Task: estimate the r2SCAN+rVV10 result for HfSnS4 [P2/m].
Answer: Hf-projected mean phonon frequency 97 cm⁻¹, Sn-projected mean phonon frequency 129 cm⁻¹ and S-projected mean phonon frequency 249 cm⁻¹

Q: What does r2SCAN meta-GGA give for CuAu-ordered copper indium sulfide?
A: The Cu-projected mean phonon frequency is 108 cm⁻¹, the In-projected mean phonon frequency is 124 cm⁻¹ and the S-projected mean phonon frequency is 263 cm⁻¹.

Q: What does r2SCAN+rVV10 give for FrRb2Au3Sb2 [R-3m]?
A: The Fr-projected mean phonon frequency is 38 cm⁻¹, the Rb-projected mean phonon frequency is 74 cm⁻¹, the Au-projected mean phonon frequency is 59 cm⁻¹ and the Sb-projected mean phonon frequency is 118 cm⁻¹.

Task: estimate the r2SCAN meta-GGA result for double perovskite Ba2CaTeO6.
Answer: Ba-projected mean phonon frequency 96 cm⁻¹, Ca-projected mean phonon frequency 264 cm⁻¹, Te-projected mean phonon frequency 264 cm⁻¹ and O-projected mean phonon frequency 397 cm⁻¹